Calculated properties

Task: estimate the r2SCAN's bands fitted to HSE06's (with spin-orbit coupling) result for YHTe (space group P-6m2, no. 187) (temperature: 300, bands: hse06, carriers: electrons, doping: 19).
Answer: band gap used in the calculation (HSE06 with spin-orbit coupling) 2.11 eV

Q: What does r2SCAN's bands fitted to HSE06's (with spin-orbit coupling) give for wurtzite zinc sulphide (temperature: 300, bands: hse06, carriers: holes, doping: 19)?
A: The band gap used in the calculation (HSE06 with spin-orbit coupling) is 3.42 eV.

Task: estimate the r2SCAN's bands fitted to HSE06's (with spin-orbit coupling) result for defect chalcopyrite ZnGa2S4 (space group I-4) (temperature: 300, bands: hse06, carriers: holes, doping: 19).
Answer: band gap used in the calculation (HSE06 with spin-orbit coupling) 3.47 eV

Task: estimate the r2SCAN's bands fitted to HSE06's (with spin-orbit coupling) result for PdCuRbTe5 (space group P2_1/m, no. 11) (temperature: 300, bands: hse06, carriers: electrons, doping: 19).
Answer: band gap used in the calculation (HSE06 with spin-orbit coupling) 1.28 eV